Na2AmSe3 in C2/m by r2SCAN+rVV10 => total DOS at the Fermi energy calculated with SOC 0.41 per eV per atom
TbPt2Si in Pnma by r²SCAN => total DOS at the Fermi energy calculated with SOC 0.37 per eV per atom
HfNi12Ga3 in P4/mmm by r²SCAN => total DOS at the Fermi energy calculated with SOC 0.55 per eV per atom
Au5In2Sb2 in P-3m1 by r²SCAN => total DOS at the Fermi energy calculated with SOC 0.40 per eV per atom